According to SevenNet-l3i5 (machine-learned potential), Ba2ScNbO6 (P4/mmm) has a unit cell volume (10 atoms) of 145.7 Å³ and a volume per atom of 14.57 Å³. At the r2SCAN level, ThPtAs (P3m1) shows a unit cell volume of 65.31 Å³ and a number of atoms in the cell of 3. According to PBE+rVV10L, SnPb4S4Se (R3m) has a unit cell volume (hexagonal axes, Z = 3) of 797.2 Å³. At the PBEsol level, BaSbAuTe3 (P21/m) shows a unit-cell volume of 385.0 Å³ and a number of formula units Z of 2. At the PBE level, Zr2N2S (P-3m1) shows a volume of the conventional unit cell of 73.45 Å³, a number of formula units Z of 1 and a volume per atom of 14.69 Å³. At the r2SCAN level, Pb3ZrNb2O9 (P4mm) shows a volume of the conventional unit cell (Z = 1) of 208.0 Å³. At the HSE06 level, SrRhSi (P4/nmm) shows a volume of the unit cell of 147.2 Å³ and a number of atoms in the cell of 6. At the r2SCAN+rVV10 level, MoSi2N4 (P63/mmc) shows a volume of the unit cell (14 atoms) of 142.5 Å³ and a volume per atom of 10.18 Å³. At the PET-OMAD-S (machine-learned potential) level, alpha-WB (I41/amd) shows a cell volume of 164.6 Å³ and a number of atoms in the cell of 16. According to EAM (force field), Au6Al (R-3) (remark: doubtful: it relaxed to a cell whose proportions differ from the given one's by over 8%) has a conventional cell volume (hexagonal axes, 21 atoms) of 365.0 Å³ and a volume per atom of 17.38 Å³. According to PBE, ErCr4Tl8 (I4/mmm) has a unit cell volume (26 atoms) of 623.7 Å³. According to r2SCAN, AgAcPb2Se4 (I4/mmm) has a volume of the conventional unit cell (Z = 2) of 465.0 Å³. According to PBEsol, InGaAl3P5 (R3m) has a volume of the conventional unit cell (hexagonal axes, 30 atoms) of 639.8 Å³ and a volume per atom of 21.33 Å³. At the MACE-MPA-0 (machine-learned potential) level, Ni2MgSn (Fm-3m) shows a cell volume V (Z = 4) of 234.4 Å³. At the PET-MAD-S 1.6 (machine-learned potential) level, Al5P2AsSb2 (I-4m2) shows a conventional cell volume of 487.2 Å³, a number of atoms in the cell of 20 and a volume per atom of 24.36 Å³. At the MACE-MPA-0 (machine-learned potential) level, CoNiSi2 (Pmn21) shows a unit cell volume (8 atoms) of 94.49 Å³.